1. cubic GeS8V4: a test of r²SCAN's magnetic order (no splitting calculated) (remark: not an altermagnet) mean altermagnetic splitting in HSE06 0.000 eV
2. cubic KCl(110)/cubic La2Hf2O7(110) interface: r²SCAN+rVV10 with HSE06 band edges valence offset (film less substrate) -0.473 eV, conduction offset (film less substrate) 0.216 eV
3. rhombohedral ScI3 (scandium(III) iodide) in R-3, No. 148, Sc vacancy defect (Vac_Sc): r²SCAN+rVV10 with HSE06 band edges unpaired electrons (charge -2) 1, unpaired electrons (charge -3) 0.00
4. tetragonal ordered In0.5Ga0.5N in I-42d, No. 122, Mg-for-Ga substitution (Mg_Ga), chemical potentials set by the host's decomposition products: r²SCAN with HSE06 band edges formation energy with Fermi level in mid gap 1.22 eV
5. tetragonal AlMgRh2 in P4/mmm, No. 123, (110) slab, film thickness 4.2 Å: HSE06 hybrid DFT work function 4.25 eV
6. orthorhombic HfMnTi2 in Immm, No. 71: r2SCAN meta-GGA absorption of a small sphere in water (400 to 700 nm) 9.8 μm²/μm³, absorption of a small sphere in water (700 to 1350 nm) 4.0 μm²/μm³
7. tetragonal Co5Ni7 in P4/mmm, No. 123: r2SCAN meta-GGA volume 10.6 Å³/atom
8. rhombohedral CoO2Pt in R-3m, No. 166, uniaxially strained by +1.5% along [0001]: PET-OMAD-S (machine-learned potential) volume 10.1 Å³/atom
9. hexagonal Ge3IrLa2 in P6/mmm, No. 191: r2SCAN meta-GGA interband ε2 (3 eV) 12, interband ε2 (5 eV) 9.6
10. monoclinic Ag5Pd6Sn in P2/m, No. 10: r2SCAN meta-GGA mean Bader basin volume (Pd) 16.7 Å³, mean Bader basin volume (Ag) 15.8 Å³, mean Bader basin volume (Sn) 15.6 Å³
11. trigonal NiP8Ta in P-31c, No. 163: r2SCAN meta-GGA colour CIELAB (L*) 76, colour CIELAB (a*) 0.00, colour CIELAB (b*) 3, colour CIELAB (C*) 3
12. monoclinic NSSn in P21/c, No. 14: r²SCAN and r²SCAN+rVV10 (remark: has imaginary modes) electronic permittivity 8.13, refractive index 2.85, birefringence 1.403, reflectance below the gap 0.231, electronic polarisability 12.6 Å³ per formula unit, highest polar longitudinal frequency 313 cm-1
13. orthorhombic zinc monoantimonide, Se-for-Sb substitution (Se_Sb), growth conditions most conducive to defect formation: r²SCAN with HSE06 band edges formation energy with Fermi level at valence band top (charge +1) 1.30 eV, formation energy with Fermi level at valence band top (charge -1) 1.75 eV, formation energy with Fermi level at valence band top (charge -2) 2.46 eV, formation energy with Fermi level at valence band top (charge -3) 2.80 eV
14. Zn2Si2As3P in C2: r2SCAN meta-GGA mean Bader charge (Zn) 0.61 e, mean Bader charge (Si) 1.55 e, mean Bader charge (As) -0.98 e, mean Bader charge (P) -1.36 e
15. FeAsP in P21/c: r²SCAN + spin-orbit coupling (remark: The undoped crystal's own electrons and holes change the coefficient by 10 μV/K or more up to 10¹⁹ per cm³ at 600 K and up to 10²⁰ at 900 K, and the second set's often at heavier doping and lower temperature too. Those values, of which some even have their sign reversed, hang on the gap, and on giving electrons and holes the same relaxation time. r2SCAN usually makes a gap too narrow) undoped Seebeck coefficient (300 K) -234 μV/K, undoped Seebeck coefficient (600 K) -186 μV/K, undoped Seebeck coefficient (900 K) -163 μV/K
16. Zr2SeS3 in Pmn21, electrons: HSE06 + spin-orbit coupling Seebeck coefficient at 300 K (doping 1e+18 per cm³) -611 μV/K, Seebeck coefficient at 300 K (doping 1e+19 per cm³) -414 μV/K, Seebeck coefficient at 300 K (doping 1e+20 per cm³) -227 μV/K, Seebeck coefficient at 300 K (doping 1e+21 per cm³) -92 μV/K
17. hexagonal La2P2PdPt in P-6m2, No. 187: DFT-LDA density of states within about 0.2 eV of the Fermi level 0.367 states/eV per atom
18. rhombohedral GeHgSb2 in R-3m, No. 166: PET-OMat-S (machine-learned potential) formation energy 0.13 eV/atom
19. monoclinic EuAl3(BO3)4 (europium aluminium borate) in C2, No. 5: r2SCAN meta-GGA calculated least direct gap 0.48 eV
20. orthorhombic ordered TaMo1.5W0.5 in Cmmm, No. 65: PET-OMat-S (machine-learned potential) transverse speed of sound in a polycrystal 2.501 km/s, elastic Debye temperature 328.1 K
21. cubic GaMg3N in Pm-3m, No. 221: DFT-LDA density of states within about 0.2 eV of the Fermi level 0.311 states/eV per atom
22. Ga2Al2NP3 in C2: GFN1-xTB (tight binding) shear modulus (Hill average) 40.15 GPa, Young's modulus (Hill average) 101.9 GPa, Poisson's ratio (Hill average) 0.269, Vickers hardness (empirical estimate) 6.063 GPa, longitudinal speed of sound in a polycrystal 6.271 km/s, transverse speed of sound in a polycrystal 3.528 km/s
23. hexagonal AgPbSm in P63mc, No. 186, holes: r²SCAN + spin-orbit coupling (remark: The undoped crystal's own electrons and holes change the coefficient by 10 μV/K or more up to 10²⁰ per cm³ at 300 K, up to 10²⁰ at 600 K and up to 10²¹ at 900 K, and the second set's often at heavier doping and lower temperature too. Those values, of which some even have their sign reversed, hang on the overlap, and on giving electrons and holes the same relaxation time. r2SCAN can close a real gap. In the DFT code and without spin-orbit coupling, HSE06 gives these bands no gap) highest power factor over relaxation time (300 K) 0.58 ×10¹⁰ W/(m K² s), highest power factor over relaxation time (600 K) 3.0 ×10¹⁰ W/(m K² s), highest power factor over relaxation time (900 K) 5.5 ×10¹⁰ W/(m K² s)
24. TiSi2 on an AlSb(110) substrate: r2SCAN meta-GGA interface energy 1.43 J/m²